Simulation summary

FeN3O3Br [P63mc] was studied in HSE06+D3, where its unit cell volume (Z = 2) equals 294.1 Å³ and its volume per atom equals 18.38 Å³.

Within r2SCAN+rVV10, ThTe2I2 [C2/m] is found to have a volume of the conventional unit cell of 802.0 Å³ and a number of atoms in the cell of 20.

Sc<sub>2</sub>PBr<sub>2</sub>Cl [#47] was studied in PET-OMat-S (machine-learned potential), where its volume of the unit cell equals 149.3 Å³ and its number of formula units Z equals 1.

Mg<sub>2</sub>PdZn [#123] was studied in PET-OMat-S (machine-learned potential), where its unit cell volume equals 68.00 Å³ and its number of formula units Z equals 1.